DFT results

Formula	Symmetry	Theory	Average net Bader charge per Ca atom [e]	Average net Bader charge per Ir atom [e]	Average net Bader charge per Pt atom [e]	Average net Bader charge per Ga atom [e]
Ga2PtIrCa	P4/nmm	r2SCAN	1.46	-1.04	-1.47	0.52